Simulation summary

DFT-r2SCAN gives hexagonal Ta2PtAl3 [#194] a ΔE_hull of 0.0 meV per atom, an E_coh of 6.09 eV atom⁻¹, a N(EF) of 0.28 per eV per atom, a Sommerfeld constant without mass enhancement of 3.96 mJ/(mol K²), a theoretical density of 11.47 g/cm^3 and a formation energy with SOC of -0.696 eV atom⁻¹. DFT-r2SCAN gives tetragonal NbZnAl2 [#123] a ΔE_hull of 69 meV per atom, an E_coh of 4.11 eV atom⁻¹, a N(EF) of 0.37 per eV per atom, a Sommerfeld constant without mass enhancement of 3.44 mJ/(mol K²) and a theoretical density of 5.76 g/cm^3. DFT-r2SCAN predicts that NdAgAs2 [P4/nmm] has a ΔE_hull of 12 meV per atom, a N(EF) of 0.21 per eV per atom, a Sommerfeld constant without mass enhancement of 2.00 mJ/(mol K²) and a theoretical density of 7.68 g/cm^3. DFT-r2SCAN predicts that monoclinic CaLaCu2 [#11] has a ΔE_hull of 4 meV per atom, an E_coh of 3.59 eV atom⁻¹, a N(EF) of 0.63 per eV per atom, a Sommerfeld constant without mass enhancement of 5.96 mJ/(mol K²) and a theoretical density of 5.20 g/cm^3. DFT-r2SCAN gives tetragonal Ba2Fe2OS2F2 [#139] a heat capacity at constant volume (50 K) of 54.9 J/(mol K), a heat capacity at constant volume (100 K) of 127.8 J/(mol K), a heat capacity at constant volume (200 K) of 187.2 J/(mol K), a heat capacity at constant volume (298 K) of 206.1 J/(mol K), a heat capacity at constant volume (600 K) of 219.6 J/(mol K) and a heat capacity at constant volume (1000 K) of 222.3 J/(mol K). DFT-r2SCAN predicts that orthorhombic Zr3MnRh2 [#65] has a ΔE_hull of 72 meV per atom, an E_coh of 5.75 eV atom⁻¹, a N(EF) of 0.85 per eV per atom, a Sommerfeld constant without mass enhancement of 12.06 mJ/(mol K²) and a theoretical density of 8.29 g/cm^3. DFT-r2SCAN predicts that orthorhombic MgCr2V2S8 [#44] has a phonon entropy at 50 K of 22 J/(mol K), a phonon entropy at 100 K of 86 J/(mol K), a phonon entropy at 200 K of 222 J/(mol K), a phonon entropy at 298 K of 330 J/(mol K), a phonon entropy at 600 K of 542 J/(mol K) and a phonon entropy at 1000 K of 705 J/(mol K). DFT-r2SCAN gives orthorhombic NiTi6N4 [#63] a ΔE_hull of 2 meV per atom, an E_coh of 6.29 eV atom⁻¹, a N(EF) of 0.47 per eV per atom, a Sommerfeld constant without mass enhancement of 12.2 mJ/(mol K²) and a theoretical density of 5.55 g/cm^3. DFT-r2SCAN gives monoclinic Ca2MgPt2 [#15] a ΔE_hull of 9 meV per atom, an E_coh of 4.37 eV atom⁻¹, a N(EF) of 0.36 per eV per atom, a Sommerfeld constant without mass enhancement of 4.20 mJ/(mol K²), a theoretical density of 7.37 g/cm^3 and a formation energy with SOC of -0.896 eV atom⁻¹. DFT-r2SCAN predicts that BaGa2Sb2O7 [R32] has a heat capacity at constant volume (50 K) of 72 J/(mol K), a heat capacity at constant volume (100 K) of 130 J/(mol K), a heat capacity at constant volume (200 K) of 197 J/(mol K), a heat capacity at constant volume (298 K) of 235 J/(mol K), a heat capacity at constant volume (600 K) of 278 J/(mol K) and a heat capacity at constant volume (1000 K) of 292 J/(mol K). DFT-r2SCAN predicts that tetragonal PdPtIn2 [#123] has a ΔE_hull of 82 meV per atom, an E_coh of 4.17 eV atom⁻¹, a N(EF) of 0.32 per eV per atom, a Sommerfeld constant without mass enhancement of 2.96 mJ/(mol K²), a theoretical density of 12.56 g/cm^3 and a formation energy with SOC of -0.500 eV atom⁻¹. PBEsol+DMFT gives cubic Nb2MnRu [#225] a Sommerfeld coefficient γ of 18.632 mJ/(mol K²).